{"compound": "TiMoN2", "space_group": "Pmmn, no. 59", "system": "dilute C dopant", "method": "DFT (r2SCAN)", "N-site substitutional solution enthalpy of C [eV]": 0.42, "solution energy of C on the N site at saturation [eV]": 0.86, "change in supercell volume on replacing one nitrogen atom with carbon [Å³]": 0.7}